Computed values

At the optB88-vdW level, Ba1 Pt1 Si1 (P2₁3) shows an average DOS within approximately ±0.4 eV of the Fermi level of 0.302 states/eV per atom.
At the PBEsol+SOC level, Er_Y (next to 1 Ga and 7 Zn) in Ga1 Y4 Zn3 (R-3m) (25% Er-doped) shows an average DOS within approximately ±0.4 eV of the Fermi level of 1.359 states/eV per atom, a total spin moment per cell of 2.542 Bohr magnetons, a maximum spin magnetic moment on a single atom of 2.336 Bohr magnetons and a largest single-atom μ_orb (magnitude) of 3.300 Bohr magnetons.
At the DFT (LDA) level, Pb1 Ti3 (Pm-3n) shows an average DOS within approximately ±0.4 eV of the Fermi level of 1.572 states/eV per atom and a maximum spin magnetic moment on a single atom of 0.000 Bohr magnetons.
According to hybrid DFT (HSE06), neutral V_H in Ca5 H1 Sn3 (Fmmm) (periodic cell with 36 atoms) has an average DOS within approximately ±0.4 eV of the Fermi level of 0.386 states/eV per atom.
At the DFT (r2SCAN) level, neutral V_N (site 1 of 3) in C2 N3 Ta4 W1 (P3m1) (periodic cell with 40 atoms) shows an average DOS within approximately ±0.4 eV of the Fermi level of 0.268 states/eV per atom.
At the AM05 level, Al4 Ru2 Sc3 Ti3 (I4/mmm) (+2.25% [100]/[001] shear strain) shows an average DOS within approximately ±0.4 eV of the Fermi level of 0.810 states/eV per atom.
According to hybrid DFT (HSE06), CeIrAlH2 (P63/mmc) (remark: doubtful: the run may have ended in a false, metastable or unconverged electronic or spin state) has an average DOS within approximately ±0.4 eV of the Fermi level of 0.520 states/eV per atom, a spin polarization near the Fermi level of 47.68 % and a maximum spin magnetic moment on a single atom of 0.682 Bohr magnetons.
At the DFT (PBEsol) level, L12 Ni₃Sn shows an average DOS within approximately ±0.4 eV of the Fermi level of 0.849 states/eV per atom.
At the rev-vdW-DF2 level, Nb1 S5 Se5 W4 (Cm) shows an average DOS within approximately ±0.4 eV of the Fermi level of 0.260 states/eV per atom.
At the DFT (r2SCAN) level, Al1 Rh4 Ti1 Zn2 (P4/mmm) shows an average DOS within approximately ±0.4 eV of the Fermi level of 0.228 states/eV per atom.
At the DFT (LDA) level, Pd1 Zn5 (Amm2) shows an average DOS within approximately ±0.4 eV of the Fermi level of 0.256 states/eV per atom.
At the r²SCAN+SOC level, N substituting for Te in Zr5Te4 (I4/m) (1 in 12) shows an average DOS within approximately ±0.4 eV of the Fermi level of 0.617 states/eV per atom.
At the HSE12s level, neutral vanadium on the Hf site in Ga2 Hf1 N2 V3 (P3m1) (periodic cell with 32 atoms) shows an average DOS within approximately ±0.4 eV of the Fermi level of 0.488 states/eV per atom.
At the PBEsol+SOC level, In1 Mo3 O9 (P6mm) shows an average DOS within approximately ±0.4 eV of the Fermi level of 0.315 states/eV per atom, a maximum spin magnetic moment on a single atom of 0.211 Bohr magnetons and a largest single-atom μ_orb (magnitude) of 0.031 Bohr magnetons.
According to r²SCAN+D3(BJ), Ta_Ti in Hf1 Sb2 Sc1 Ti2 (I4mm) (site fraction 1/10) has an average DOS within approximately ±0.4 eV of the Fermi level of 0.713 states/eV per atom.
At the DFT (PBEsol) level, Ti1 V15 (Pm-3m) (constrained to the TiNb₁₅ lattice) (remark: doubtful) shows an average DOS within approximately ±0.4 eV of the Fermi level of 1.950 states/eV per atom, a spin polarization near the Fermi level of 0.45 % and a maximum spin magnetic moment on a single atom of 1.341 Bohr magnetons.
According to DFT (PBEsol), Co2 Cr1 Ru1 (I-4m2) has an average DOS within approximately ±0.4 eV of the Fermi level of 1.379 states/eV per atom.
According to SCAN, Sr2RhAuN (P4/mmm) has an average DOS within approximately ±0.4 eV of the Fermi level of 0.372 states/eV per atom.
At the hybrid DFT (HSE06) level, Ge5 Sn2 (P1) shows an average DOS within approximately ±0.4 eV of the Fermi level of 0.027 states/eV per atom.
According to r²SCAN-L, C5 Ge1 Si6 (Pm) has an average DOS within approximately ±0.4 eV of the Fermi level of 0.083 states/eV per atom.
According to revTPSS, Sc3Nb3Rh4In6 (Amm2) has an average DOS within approximately ±0.4 eV of the Fermi level of 0.604 states/eV per atom.
At the hybrid DFT (HSE06) level, Ni_Rh in La1 Rh1 Sb2 (C2/m) (site fraction 1/8) shows an average DOS within approximately ±0.4 eV of the Fermi level of 0.431 states/eV per atom.
According to optB86b-vdW, S3 Sn2 Te1 (C2/m) has an average DOS within approximately ±0.4 eV of the Fermi level of 0.142 states/eV per atom.
According to DFT (r2SCAN), Au_Pd (site 3 of 4) in Nb2 Pd9 Pt1 (P4/mmm) (site fraction 1/18) has an average DOS within approximately ±0.4 eV of the Fermi level of 0.561 states/eV per atom.
According to r²SCAN+SOC, B1 Sc3 Tl1 (Pm-3m) has an average DOS within approximately ±0.4 eV of the Fermi level of 0.805 states/eV per atom.
According to hybrid DFT (HSE06), Pb substituting for Ag in AgAu2InSb2 (P-4m2) (1 in 4) (remark: doubtful) has an average DOS within approximately ±0.4 eV of the Fermi level of 0.303 states/eV per atom.
At the DFT (PBEsol) level, Ti substituting for Hf in Hf2Zn (I4/mmm) (1 in 18) shows an average DOS within approximately ±0.4 eV of the Fermi level of 0.756 states/eV per atom.
At the vdW-DF-C09 level, Al1 Ga3 Ge2 La2 Pd2 (C2) shows an average DOS within approximately ±0.4 eV of the Fermi level of 0.280 states/eV per atom.
At the DFT (r2SCAN) level, As substituting for S (site 4 of 4) in In3GaS4Te2 (Cm) (1 in 12) shows an average DOS within approximately ±0.4 eV of the Fermi level of 0.147 states/eV per atom.
According to DFT (PBEsol), C3 Ge2 Si5 (Imm2) has an average DOS within approximately ±0.4 eV of the Fermi level of 0.169 states/eV per atom.
At the r²SCAN+SOC level, neutral V_Sn in Nb2 Sn1 Ti1 (P4₂/mmc) (periodic cell with 32 atoms) (remark: doubtful: the average over energy may be far from the value at the Fermi level itself, and can even change the other way) shows an average DOS within approximately ±0.4 eV of the Fermi level of 1.208 states/eV per atom.
According to hybrid DFT (HSE06), Cu1 Pd1 Zn2 (Pmmn) has an average DOS within approximately ±0.4 eV of the Fermi level of 0.255 states/eV per atom, a Hill-averaged shear modulus GH of 35.27 GPa, a Hill-averaged Young's modulus of 96.77 GPa, a VRH Poisson's ratio of 0.372, a polycrystalline longitudinal elastic wave velocity vl of 4.354 km s⁻¹ and a transverse wave speed cT in a polycrystalline solid of 1.967 km s⁻¹.